## cubic perovskite TaKO3
r²SCANh results
cell volume: 63.10 Å³
number of atoms in the cell: 5